DFT results

crystal; space group; theory; result
ferric arsenate; P-1; r²SCAN+U; "density-of-states mass of conduction electrons 15 m₀; N_c at 300 K 1.4e+21 cm⁻³; energy of the next same-spin conduction band above the lowest conduction band 0.00 eV; hole effective mass m_h* 7.7 m₀; valence band DOS mass 12 m₀; hole effective density of states (Nv) at 300 K 9.8e+20 cm⁻³"
BBiGa2O6; C2/c; r²SCAN; "density-of-states mass of conduction electrons 3.1 m₀; N_c at 300 K 1.4e+20 cm⁻³; ΔE to next CB 0.99 eV; hole effective mass m_h* 2.8 m₀; valence band DOS mass 4.4 m₀; hole effective density of states (Nv) at 300 K 2.3e+20 cm⁻³"
MgCuP; Pnma; r²SCAN; "density-of-states mass of conduction electrons 0.56 m₀; N_c at 300 K 1e+19 cm⁻³; ΔE to next CB 0.87 eV; hole effective mass m_h* 0.38 m₀; valence band DOS mass 1.1 m₀; hole effective density of states (Nv) at 300 K 2.8e+19 cm⁻³"
C10H12IN5O3; P21; r²SCAN+rVV10; "density-of-states mass of conduction electrons 16 m₀; N_c at 300 K 1.5e+21 cm⁻³; ΔE to next CB 0.00 eV; hole effective mass m_h* 5.5 m₀; valence band DOS mass 6.1 m₀; hole effective density of states (Nv) at 300 K 3.8e+20 cm⁻³"
Bi2O2S3Sr2; C2/m; r²SCAN; "density-of-states mass of conduction electrons 0.80 m₀; N_c at 300 K 1.8e+19 cm⁻³; ΔE to next CB 0.79 eV; hole effective mass m_h* 0.57 m₀; valence band DOS mass 0.71 m₀; hole effective density of states (Nv) at 300 K 1.5e+19 cm⁻³"
CsNaS3Zr; Cmcm; r²SCAN+rVV10; "density-of-states mass of conduction electrons 1.1 m₀; N_c at 300 K 2.7e+19 cm⁻³; ΔE to next CB 1.07 eV; hole effective mass m_h* 1.3 m₀; valence band DOS mass 2.8 m₀; hole effective density of states (Nv) at 300 K 1.2e+20 cm⁻³"
MgIn2(BO3)2; P-1; r²SCAN; "density-of-states mass of conduction electrons 0.94 m₀; N_c at 300 K 2.3e+19 cm⁻³; ΔE to next CB 2.24 eV; hole effective mass m_h* 2.3 m₀; valence band DOS mass 3.9 m₀; hole effective density of states (Nv) at 300 K 1.9e+20 cm⁻³"
As6HfPu2Sr3; C2/m; r²SCAN+rVV10; "density-of-states mass of conduction electrons 12 m₀; N_c at 300 K 1.1e+21 cm⁻³; energy of the next same-spin conduction band above the lowest conduction band 0.00 eV; hole effective mass m_h* 1.5 m₀; valence band DOS mass 1.5 m₀; hole effective density of states (Nv) at 300 K 4.8e+19 cm⁻³"
C5H5BBrNO2; P21/c; r²SCAN+rVV10; "density-of-states mass of conduction electrons 2.5 m₀; N_c at 300 K 1e+20 cm⁻³; ΔE to next CB 0.00 eV; hole effective mass m_h* 2.2 m₀; valence band DOS mass 3.0 m₀; hole effective density of states (Nv) at 300 K 1.3e+20 cm⁻³"
RbRhF6; R-3; r²SCAN; "density-of-states mass of conduction electrons 19 m₀; N_c at 300 K 2.1e+21 cm⁻³; energy of the next same-spin conduction band above the lowest conduction band 0.00 eV; hole effective mass m_h* 46 m₀; valence band DOS mass 26 m₀; hole effective density of states (Nv) at 300 K 3.4e+21 cm⁻³"
potassium tetrafluorocobaltate(II); C2/m; r²SCAN+U; "density-of-states mass of conduction electrons 39 m₀; N_c at 300 K 6.1e+21 cm⁻³; energy of the next same-spin conduction band above the lowest conduction band 0.70 eV; hole effective mass m_h* 24 m₀; valence band DOS mass 14 m₀; hole effective density of states (Nv) at 300 K 1.4e+21 cm⁻³"
MnGa2S4; I-4; r²SCAN; "density-of-states mass of conduction electrons 2.6 m₀; N_c at 300 K 1e+20 cm⁻³; energy of the next same-spin conduction band above the lowest conduction band 0.08 eV; hole effective mass m_h* 2.6 m₀; valence band DOS mass 3.8 m₀; hole effective density of states (Nv) at 300 K 1.9e+20 cm⁻³"
BaZrN2; I-42d; r²SCAN; "density-of-states mass of conduction electrons 4.8 m₀; N_c at 300 K 2.6e+20 cm⁻³; ΔE to next CB 0.05 eV; hole effective mass m_h* 0.99 m₀; valence band DOS mass 1.6 m₀; hole effective density of states (Nv) at 300 K 5e+19 cm⁻³"
LiNpO6V; P-1; r²SCAN; "density-of-states mass of conduction electrons 5.9 m₀; N_c at 300 K 3.6e+20 cm⁻³; energy of the next same-spin conduction band above the lowest conduction band 0.00 eV; separation between the spin-up and spin-down conduction band minima 0.36 eV; valence band DOS mass 21 m₀; hole effective density of states (Nv) at 300 K 2.4e+21 cm⁻³"
La3ZnAlS7; P63; r²SCAN; "density-of-states mass of conduction electrons 2.3 m₀; N_c at 300 K 8.8e+19 cm⁻³; ΔE to next CB 0.14 eV; hole effective mass m_h* 1.4 m₀; valence band DOS mass 2.0 m₀; hole effective density of states (Nv) at 300 K 7e+19 cm⁻³"
Cs3KO6Se2; P-3m1; r²SCAN; "density-of-states mass of conduction electrons 7.9 m₀; N_c at 300 K 5.5e+20 cm⁻³; ΔE to next CB 0.00 eV; hole effective mass m_h* 7.6 m₀; valence band DOS mass 11 m₀; hole effective density of states (Nv) at 300 K 9.4e+20 cm⁻³"
SbAs3Se6; P21/m; r²SCAN+rVV10; "density-of-states mass of conduction electrons 0.58 m₀; N_c at 300 K 1.1e+19 cm⁻³; ΔE to next CB 0.21 eV; hole effective mass m_h* 0.68 m₀; valence band DOS mass 1.5 m₀; hole effective density of states (Nv) at 300 K 4.6e+19 cm⁻³"
Cu3Mn2F12·12H2O; P-1; r²SCAN+U; "density-of-states mass of conduction electrons 11 m₀; N_c at 300 K 9.7e+20 cm⁻³; energy of the next same-spin conduction band above the lowest conduction band 0.10 eV; separation between the spin-up and spin-down conduction band minima 2.17 eV; hole effective mass m_h* 5.2 m₀; valence band DOS mass 4.8 m₀"
AsCsS; C2/m; r²SCAN+rVV10; "density-of-states mass of conduction electrons 0.99 m₀; N_c at 300 K 2.5e+19 cm⁻³; ΔE to next CB 1.48 eV; hole effective mass m_h* 0.82 m₀; valence band DOS mass 2.6 m₀; hole effective density of states (Nv) at 300 K 1e+20 cm⁻³"
SrCaAg2Cl6; R3; r²SCAN+rVV10; "density-of-states mass of conduction electrons 0.43 m₀; N_c at 300 K 7e+18 cm⁻³; ΔE to next CB 2.19 eV; hole effective mass m_h* 1.7 m₀; valence band DOS mass 8.5 m₀; hole effective density of states (Nv) at 300 K 6.2e+20 cm⁻³"
L-SbOF; Pnma; r²SCAN+rVV10; "density-of-states mass of conduction electrons 1.5 m₀; N_c at 300 K 4.5e+19 cm⁻³; ΔE to next CB 0.00 eV; hole effective mass m_h* 1.1 m₀; valence band DOS mass 1.6 m₀; hole effective density of states (Nv) at 300 K 5.1e+19 cm⁻³"
Zn2P2S6; R-3; r²SCAN+rVV10; "density-of-states mass of conduction electrons 0.42 m₀; N_c at 300 K 6.8e+18 cm⁻³; ΔE to next CB 1.07 eV; hole effective mass m_h* 0.81 m₀; valence band DOS mass 3.7 m₀; hole effective density of states (Nv) at 300 K 1.8e+20 cm⁻³"
Cl8CsFe2Mg; P-1; r²SCAN+U+rVV10; "density-of-states mass of conduction electrons 17 m₀; N_c at 300 K 1.7e+21 cm⁻³; energy of the next same-spin conduction band above the lowest conduction band 0.02 eV; valence band DOS mass 14 m₀; hole effective density of states (Nv) at 300 K 1.4e+21 cm⁻³; separation of the two highest valence bands in the VBM spin channel 0.04 eV"
H5Na3O16Se4; P-1; r²SCAN; "density-of-states mass of conduction electrons 0.64 m₀; N_c at 300 K 1.3e+19 cm⁻³; ΔE to next CB 1.14 eV; hole effective mass m_h* 26 m₀; valence band DOS mass 21 m₀; hole effective density of states (Nv) at 300 K 2.4e+21 cm⁻³"